Calculated properties

[r2SCAN with spin–orbit coupling] triclinic C18H16O6 (P-1, triclinic): spin splitting of the valence band = 0.00 meV, spin-splitting parameter α of the valence band = 0.00 eV Å, conduction-band spin splitting = 0.00 meV, conduction band spin splitting parameter αc = 0.00 eV Å
[r2SCAN with spin–orbit coupling] PdSeICl (P-1): spin splitting of the valence band = 0.00 meV, spin-splitting parameter α of the valence band = 0.00 eV Å, conduction-band spin splitting = 0.00 meV, conduction band spin splitting parameter αc = 0.00 eV Å
[r2SCAN with spin–orbit coupling] monoclinic TaOBr2 (C2/m, monoclinic): spin splitting of the valence band = 0.00 meV, spin-splitting parameter α of the valence band = 0.00 eV Å, conduction-band spin splitting = 0.00 meV, conduction band spin splitting parameter αc = 0.00 eV Å
[r2SCAN with spin–orbit coupling] monoclinic TlBa2LaSe4 (P2/m, monoclinic): spin splitting of the valence band = 0.00 meV, spin-splitting parameter α of the valence band = 0.00 eV Å, conduction-band spin splitting = 0.00 meV, conduction band spin splitting parameter αc = 0.00 eV Å
[r2SCAN with spin–orbit coupling] triclinic K2IF5 (P-1, triclinic): spin splitting of the valence band = 0.00 meV, spin-splitting parameter α of the valence band = 0.00 eV Å, conduction-band spin splitting = 0.00 meV, conduction band spin splitting parameter αc = 0.00 eV Å
[r2SCAN with spin–orbit coupling] monoclinic KRaTaS4 (P21/m, monoclinic): spin splitting of the valence band = 0.00 meV, spin-splitting parameter α of the valence band = 0.00 eV Å, conduction-band spin splitting = 0.00 meV, conduction band spin splitting parameter αc = 0.00 eV Å
[r2SCAN with spin–orbit coupling] triclinic Li2SrHgF8 (P-1, triclinic): spin splitting of the valence band = 0.00 meV, spin-splitting parameter α of the valence band = 0.00 eV Å, conduction-band spin splitting = 0.00 meV, conduction band spin splitting parameter αc = 0.00 eV Å
[r2SCAN with spin–orbit coupling] rhombohedral Bi2TeS2 (R-3m, rhombohedral): spin splitting of the valence band = 0.00 meV, spin-splitting parameter α of the valence band = 0.00 eV Å, conduction-band spin splitting = 0.00 meV, conduction band spin splitting parameter αc = 0.00 eV Å
[r2SCAN with spin–orbit coupling] monoclinic Rb2ZrCl8 (C2/m, monoclinic): spin splitting of the valence band = 0.00 meV, spin-splitting parameter α of the valence band = 0.00 eV Å, conduction-band spin splitting = 0.00 meV, conduction band spin splitting parameter αc = 0.00 eV Å
[r2SCAN with spin–orbit coupling] AgInSiSe4 (I-4): spin splitting of the valence band = 13 meV, spin-splitting parameter α of the valence band = 0.29 eV Å, conduction-band spin splitting = 0.00 meV, conduction band spin splitting parameter αc = 0.08 eV Å
[r2SCAN with spin–orbit coupling] trigonal ordered MgI0.5Br1.5 (P-3m1, trigonal): spin splitting of the valence band = 0.00 meV, spin-splitting parameter α of the valence band = 0.00 eV Å, conduction-band spin splitting = 0.00 meV, conduction band spin splitting parameter αc = 0.00 eV Å
[r2SCAN with spin–orbit coupling] RbLa(NH2)4 (C2/c): spin splitting of the valence band = 0.00 meV, spin-splitting parameter α of the valence band = 0.00 eV Å, conduction-band spin splitting = 0.00 meV, conduction band spin splitting parameter αc = 0.00 eV Å
[r2SCAN with spin–orbit coupling] orthorhombic NaLiZnP2O7 (C2221, orthorhombic): spin splitting of the valence band = 0.00 meV, conduction-band spin splitting = 0.00 meV
[r2SCAN with spin–orbit coupling] RbLuS2 (R-3m): spin splitting of the valence band = 0.00 meV, spin-splitting parameter α of the valence band = 0.00 eV Å, conduction-band spin splitting = 0.00 meV, conduction band spin splitting parameter αc = 0.00 eV Å
[r2SCAN with spin–orbit coupling] C5H6AgNO3 (P21): spin splitting of the valence band = 0.00 meV, conduction-band spin splitting = 0.00 meV
[r2SCAN with spin–orbit coupling] C16H14O2 (P21): spin splitting of the valence band = 1 meV, conduction-band spin splitting = 0.00 meV
[r2SCAN with spin–orbit coupling] CsTl(SO4)2 (P-3): spin splitting of the valence band = 0.00 meV, spin-splitting parameter α of the valence band = 0.00 eV Å, conduction-band spin splitting = 0.00 meV, conduction band spin splitting parameter αc = 0.00 eV Å
[r2SCAN with spin–orbit coupling] orthorhombic RbC3O3N7 (Pca21, orthorhombic): spin splitting of the valence band = 0.00 meV, conduction-band spin splitting = 0.00 meV
[r2SCAN with spin–orbit coupling] orthorhombic Ba2Sn3Sb6 (Pnma, orthorhombic): spin splitting of the valence band = 0.00 meV, spin-splitting parameter α of the valence band = 0.00 eV Å, conduction-band spin splitting = 0.00 meV, conduction band spin splitting parameter αc = 0.00 eV Å
[r2SCAN with spin–orbit coupling] rhombohedral ordered SnAs0.5P0.5 (R3m, rhombohedral): spin splitting of the valence band = 0.00 meV, conduction-band spin splitting = 0.00 meV, conduction band spin splitting parameter αc = 0.08 eV Å
[r2SCAN with spin–orbit coupling] monoclinic RbMgSn (C2/m, monoclinic): spin splitting of the valence band = 0.00 meV, spin-splitting parameter α of the valence band = 0.00 eV Å, conduction-band spin splitting = 0.00 meV, conduction band spin splitting parameter αc = 0.00 eV Å
[r2SCAN with spin–orbit coupling] monoclinic As2S3O12 (P21/c, monoclinic): spin splitting of the valence band = 0.00 meV, spin-splitting parameter α of the valence band = 0.00 eV Å, conduction-band spin splitting = 0.00 meV, conduction band spin splitting parameter αc = 0.00 eV Å
[r2SCAN with spin–orbit coupling] orthorhombic Mg2PaN3 (Immm, orthorhombic): spin splitting of the valence band = 0.00 meV, spin-splitting parameter α of the valence band = 0.00 eV Å, conduction-band spin splitting = 0.00 meV, conduction band spin splitting parameter αc = 0.00 eV Å
[r2SCAN with spin–orbit coupling] Tl2Pd2O7 (Fd-3m): spin splitting of the valence band = 0.00 meV, spin-splitting parameter α of the valence band = 0.00 eV Å, conduction-band spin splitting = 0.00 meV, conduction band spin splitting parameter αc = 0.00 eV Å